r²SCAN run on CaO4Te in P2_1/c, #14 finished: nearest-neighbour Te–O distance = 1.84 Å, nearest-neighbour Ca–O distance = 2.25 Å
r²SCAN run on κ-Hf9Mo4P finished: nearest-neighbour Hf–P distance = 2.67 Å, smallest molybdenum–molybdenum separation d_min = 2.70 Å, nearest-neighbour Hf–Mo distance = 2.87 Å
r²SCAN+rVV10 run on F6H5O2Sb in P-1, #2 finished: nearest-neighbour O–H distance = 0.98 Å, nearest-neighbour H–F distance = 1.71 Å, nearest-neighbour Sb–F distance = 1.88 Å
r²SCAN+rVV10 run on C20H26CdN4O12S2 in P-1, #2 finished: nearest-neighbour Cd–O distance = 2.30 Å
r²SCAN run on AuGe4La2Pd3 in P-4m2, #115 finished: nearest-neighbour Pd–Ge distance = 2.48 Å, nearest-neighbour Au–Ge distance = 2.60 Å, nearest-neighbour La–Ge distance = 3.34 Å
r²SCAN run on BaSr4Ca3 in P4/mmm finished: nearest-neighbour Sr–Ca distance = 4.02 Å, nearest-neighbour Ba–Sr distance = 4.12 Å
r²SCAN+U+rVV10 run on elpasolite Cl6Cs2FeNa finished: nearest-neighbour Fe–Cl distance = 2.40 Å, nearest-neighbour Na–Cl distance = 2.73 Å, nearest-neighbour Cs–Cl distance = 3.63 Å
r²SCAN+rVV10 run on Cs2LaNpS4 in P-3m1, #164 finished: nearest-neighbour Np–S distance = 2.86 Å, nearest-neighbour La–S distance = 2.90 Å, nearest-neighbour Cs–S distance = 3.50 Å
r²SCAN+U+rVV10 run on BrI5Mn2 in Pm, #6 finished: nearest-neighbour Mn–Br distance = 2.60 Å, nearest-neighbour Mn–I distance = 2.85 Å
r²SCAN run on AuPPt5 in P4/mmm, #123 finished: nearest-neighbour Pt–P distance = 2.42 Å, nearest-neighbour Pt–Au distance = 2.76 Å
r²SCAN run on MgNb2Rh3Bi3 in Cc finished: nearest-neighbour Nb–Rh distance = 2.60 Å, nearest-neighbour Rh–Bi distance = 2.68 Å, nearest-neighbour Mg–Rh distance = 2.80 Å
r²SCAN run on PuSb4O12 in Im-3 finished: nearest-neighbour Sb–O distance = 1.97 Å, nearest-neighbour Pu–O distance = 2.52 Å
r²SCAN run on As2BaPd2 in P2_1/m, #11 finished: nearest-neighbour Pd–As distance = 2.55 Å, nearest-neighbour Ba–Pd distance = 3.33 Å
r²SCAN run on La10N3Sn4 in I4/mmm, #139 finished: nearest-neighbour La–N distance = 2.51 Å, nearest-neighbour La–Sn distance = 3.35 Å
r²SCAN run on CaSe5Y4 in R-3m, #166 finished: nearest-neighbour Y–Se distance = 2.84 Å, nearest-neighbour Ca–Se distance = 2.93 Å
r²SCAN run on Cr2S4V in C2/m, #12 finished: nearest-neighbour Cr–S distance = 2.36 Å, nearest-neighbour V–S distance = 2.47 Å